Ga2InAsSb2 (space group I-4m2) by PBEsol -> unit cell volume (12 atoms) 273.9 Å³, volume per atom 22.82 Å³